Computed values

Q: What does MACE-MPA-0 (machine-learned potential) give for monoclinic PbBi2Te2Se2 in #10 (remark: doubtful: it includes the strain energy of another functional's geometry)?
A: The energy relative to the composition-weighted average of PbBi2Te4 and PbBi2Se4 in their R-3m forms is 23.64 meV/atom.

As measured, Fe2O3 (maghemite) has a saturation moment per atom of 0.476 μB (powder).
Task: estimate the r²SCAN+U result for Fe2O3 in Ia-3.
Answer: magnetization M 0.00 μB per atom

Task: estimate the DFT-r2SCAN result for tetragonal Lu2MnO2Se2 in #115.
Answer: electron DOS mass m_de 1.8 m_0, effective density of states in the conduction band at 300 K 6.2e+19 cm⁻³, ΔE to next CB (same spin) 0.10 eV, m_h* 1.1 m_0, hole DOS effective mass 2.2 m_0 and effective density of states in the valence band at 300 K 8.5e+19 cm⁻³

Task: estimate the DFT-r2SCAN result for YPt2GaAl in I-4m2.
Answer: lightness (L*) 84, a* coordinate in CIELAB color space 1, b* 27 and CIE 1976 a,b chroma 27

Q: What does DFT-r2SCAN give for Fe2Sb3Te in Pm?
A: The heat of formation is 0.03 eV/atom.

Q: What does DFT-r2SCAN give for tetragonal TiTaPd4 in #123?
A: The worst-axis resistivity scaling figure of merit ρ_0 × λ is 26.4 ×10⁻¹⁶ Ω m².

Task: estimate the r²SCAN+rVV10 result for P63/mmc AuSn(10-11) on P-4m2 Ga2AsP(100) [zincblende (110)] (remark: this method failed a lab check: work of separation).
Answer: interface separation energy 1.07 J/m^2

Task: estimate the HSE06 + SOC result for holes in Ba2In2O5 in P4/mmm.
Answer: max. power factor/τ (T = 300 K) 14 ×10¹⁰ W/(m K² s), max. power factor/τ (T = 600 K) 30 ×10¹⁰ W/(m K² s) and max. power factor/τ (T = 900 K) 48 ×10¹⁰ W/(m K² s)

Q: What does r²SCAN+rVV10 give for rhombohedral Ga2O3 (0001) covered by Ti2AlN (0001) (remark: this method failed a lab check: work of separation)?
A: The interface separation energy is 2.88 J/m^2.

Q: What does r²SCAN+U give for monoclinic SrNiSi2O6 in #15?
A: The calculated energy band gap is 4.50 eV.

Task: estimate the r²SCAN+rVV10 shifted to the HSE06 gap result for orthorhombic Zr2AtBr5 in #38.
Answer: photon energy hν at the 10 per micron onset of direct absorption 1.26 eV and photovoltaic efficiency limit of a 0.5 μm film from direct optical transitions 20.9 %

Task: estimate the DFT-r2SCAN result for hexagonal Nb5Si3B in #193.
Answer: zz component of the Si electric-field-gradient tensor in its principal axis system 3.68 ×10²¹ V/m², EFG asymmetry parameter η at the Si site 0.82, zz component of the B electric-field-gradient tensor in its principal axis system 0.63 ×10²¹ V/m², EFG asymmetry parameter η at the B site 0.00, B quadrupolar coupling constant C_Q (absolute value) 0.620 MHz and position of the highest-frequency peak in the boron NQR spectrum 0.310 MHz

Q: What does DFT-r2SCAN give for hexagonal Sc3RuIn3Ge2 in #189?
A: The average QTAIM charge of Sc is 1.53 e, the average QTAIM charge of Ru is -1.44 e, the average QTAIM charge of In is -0.01 e and the average QTAIM charge of Ge is -1.56 e.

Task: estimate the r²SCAN + SOC result for electron transport in triclinic C14H26CdN2O12 in #2 (remark: The electrons are so heavy that they may hop rather than move in bands, which the calculation assumes).
Answer: S at carrier concentration 1e+18 cm⁻³ and T = 600 K -723 μV/K, S at carrier concentration 1e+19 cm⁻³ and T = 600 K -525 μV/K, S at carrier concentration 1e+20 cm⁻³ and T = 600 K -325 μV/K and S at carrier concentration 1e+21 cm⁻³ and T = 600 K -111 μV/K

Q: What does DFT-r2SCAN give for orthorhombic BaNiSi in #62?
A: The elastic tensor component C44 is 25.1 GPa, the elastic tensor component C55 is 22.9 GPa and the elastic tensor component C66 is 9.2 GPa.

Task: estimate the DFT-r2SCAN result for monoclinic Mn2Pd8Sb in #12.
Answer: heat of formation -0.39 eV/atom

Q: What does r²SCAN+rVV10 give for SrMoO4 (101) covered by TmAu (110)?
A: The shortest nearest-neighbour distance across the interface is 2.12 angstrom and the interfacial dipole shift is 1.68 eV.

Task: estimate the DFT-r2SCAN result for Mo6SbS8 in R-3.
Answer: Sb quadrupolar coupling constant C_Q (absolute value) 10.2 MHz and position of the highest-frequency peak in the antimony NQR spectrum 3.06 MHz

Q: What does DFT-r2SCAN give for orthorhombic Ca3O2(SO4) in #36?
A: The electron DOS mass m_de is 0.54 m_0, the effective density of states in the conduction band at 300 K is 1e+19 cm⁻³, the E_CB2 − E_CB1 is 1.43 eV, the m_h* is 2.1 m_0, the hole DOS effective mass is 9.4 m_0 and the effective density of states in the valence band at 300 K is 7.3e+20 cm⁻³.

Task: estimate the DFT-PBEsol result for hexagonal KScTe2 in #194.
Answer: frequency of the lowest Γ-point optical mode (negative values denote imaginary frequencies) 32.49 cm^-1

Task: estimate the r²SCAN+rVV10 result for monoclinic Sr2CdSnCl8 in #10.
Answer: volume 29.4 A^3/atom

Q: What does HSE06+BSE give for tetragonal LaCuTiO4 in #129 (external pressure of 9 GPa) (remark: doubtful)?
A: The binding energy of the first direct exciton is 0.608 eV, the lowest bright exciton energy is 2.795 eV and the refractive index n at 589 nm with electron-hole interaction is 2.358.

Q: What does DFT-r2SCAN give for wurtz-stannite Ag2CdGeS4?
A: The Frohlich parameter (hole) is 1.0 and the electron Fröhlich coupling constant is 0.47.

Task: estimate the TPSSh result for rhombohedral K5AuAs2 in #166 (in the unit cell of K5AuP2).
Answer: calculated smallest valence-to-conduction band gap at the same k-point 1.878 eV